Simulation summary

SrZr$_{0.25}$Ti$_{0.75}$O$_{3}$/Na$_{0.5}$Ag$_{0.5}$NbO$_{3}$, strained to NdGaO$_{3}$ (001) / a dielectric-dependent hybrid + SOC (remark: this method failed a lab check: barrier for electrons) / ΔE$_{c}$ (second layer relative to the first layer) -0.539 eV
Co$_{4}$InO$_{8}$ in No. 8 / r2SCAN+U / energy above the convex hull 110 meV atom⁻¹ / calculated density 5.82 g/cm³
Cs4AgAuSb2 in C2/m / r2SCAN+rVV10 / energy above the convex hull 1 meV atom⁻¹ / E$_{coh}$ per atom 2.52 eV per atom / calculated density 5.53 g/cm³ / SOC-corrected formation energy -0.559 eV per atom
FeRuP$_{4}$ in No. 10, T = 300 K / r²SCAN / lattice thermal conductivity along the a axis within a single 100 nm grain 22 W/(m·K) / intragrain lattice thermal conductivity along b for a grain size of 100 nm 30 W/(m·K) / lattice contribution to the thermal conductivity along c within one grain of size 100 nm 22 W/(m·K)
Bi$_{2}$CuO$_{4}$ in No. 108 / r²SCAN / shear modulus μ 29.2 GPa / tensile modulus 72.8 GPa / Poisson ratio (ν) 0.25 / calculated density 8.35 g/cm³ / bulk modulus 45.2 GPa / universal anisotropy factor A$_{U}$ 3.4; vs experiment: Bi2CuO4 (kusachiite, P4/ncc): density = 8.64 g/cm³ (X-ray density)
SrIrPdGe$_{2}$ in No. 129, 193Ir Mössbauer spectroscopy / r²SCAN / δ(Ir) relative to metallic Ir 0.71 mm/s
Ba$_{2}$Lu$_{2}$O$_{5}$ in No. 46, T = 600 K / r²SCAN / size of cubic forces relative to harmonic forces in per cent for classical thermal motion 24 / percentage contribution of four-phonon processes to the scattering of heat-carrying phonons 16 / Wigner coherence term as a percentage of total κ$_{L}$ 32
MnSbSe$_{2}$ in No. 11 / HSE / theoretical band gap E$_{g}$ 0.0 eV
ZnAlON in No. 26, missing N atom / r2SCAN with HSE06 band edges (remark: further charges may be stable) / transition level ε(3+/1+) measured from the VBM 0.60 eV / transition level ε(3+/1+) measured down from the CBM 2.84 eV / transition level ε(1+/0) measured from the VBM 3.34 eV / transition level ε(1+/0) measured down from the CBM 0.10 eV
GaAl$_{2}$N$_{2}$P in No. 119 / GGA-PBEsol / bulk modulus K 142 GPa
C20H20Cl2CoN4O10 in P-1 / r2SCAN+rVV10 / single-crystal elastic constant C11 25.3 GPa / single-crystal elastic constant C12 11.5 GPa / single-crystal elastic constant C13 16.6 GPa / single-crystal elastic constant C22 29.1 GPa / single-crystal elastic constant C23 30.1 GPa / single-crystal elastic constant C33 62.8 GPa
ordered CdSnSb$_{1.5}$P$_{0.5}$ in No. 5 / r2SCAN+rVV10 / bulk/shear modulus ratio 2.23 / longitudinal speed of sound 3.75 km s⁻¹ / transverse speed of sound 1.98 km s⁻¹ / average elastic wave velocity v$_{m}$ 2.22 km s⁻¹ / θ$_{D}$ 208 K / minimum lattice thermal conductivity κ$_{min}$ 0.43 W/(m·K)
Pb$_{3}$HfTiMnO$_{9}$ in No. 156 / mTASK / magnetic moment per atom 0.2 μB per atom
La$_{3}$TaO$_{7}$ in No. 20 / r²SCAN / lowest q = 0 optical phonon frequency ν$_{opt}$ (minus sign if imaginary) 30.45 1/cm / direction-averaged optical dielectric constant 4.415 / isotropically averaged refractive index n(λ → ∞) 2.101
Zn$_{3}$ScN$_{3}$ in No. 166 / r²SCAN / V/N 11 A^3/atom
MnRh$_{3}$Sb$_{4}$ in No. 162 / r2SCAN+rVV10 / max. atomic moment 3.74 μB / magnetic polarization J 0.26 T / absolute value of the spin polarization at E$_{F}$ 20 % / E(lowest non-FM order) − E(FM) 18 meV per magnetic atom